We ran GGA-PBEsol on Ga2AlSbAs2 (Cm, No. 8) and found that its minimum optical phonon frequency ω_min at the Γ point (imaginary modes negative) is 62.79 cm^-1, its mean linear expansion coefficient α at 300 K is 4.987 ppm/°C, its Grüneisen parameter at 300 K is 0.610, its constant-pressure heat capacity (Cp) at 300 K is 138.90 J/(mol K) and its entropy at 298.15 K is 201.90 J/(mol K).
We ran GGA-PBEsol on Sc2WB6 (P6/mmm, No. 191) and found that its minimum optical phonon frequency ω_min at the Γ point (imaginary modes negative) is 231.4 cm^-1, its mean linear expansion coefficient α at 300 K is 5.275 ppm/°C, its Grüneisen parameter at 300 K is 1.425, its constant-pressure heat capacity (Cp) at 300 K is 138.51 J/(mol K) and its entropy at 298.15 K is 101.43 J/(mol K).
When Al4PAs2Sb (Pmm2, No. 25) is calculated with r2SCAN meta-GGA, the minimum optical phonon frequency ω_min at the Γ point (imaginary modes negative) is 76.12 cm^-1, the mean linear expansion coefficient α at 300 K is 4.251 ppm/°C, the Grüneisen parameter at 300 K is 0.610, the constant-pressure heat capacity (Cp) at 300 K is 175.04 J/(mol K) and the entropy at 298.15 K is 211.12 J/(mol K).
When In4PAs3 (P-4m2, No. 115) is calculated with PET-OMAD-S (machine-learned potential), the minimum optical phonon frequency ω_min at the Γ point (imaginary modes negative) is 46.50 cm^-1, the mean linear expansion coefficient α at 300 K is 4.961 ppm/°C, the Grüneisen parameter at 300 K is 0.582, the constant-pressure heat capacity (Cp) at 300 K is 188.72 J/(mol K) and the entropy at 298.15 K is 300.08 J/(mol K).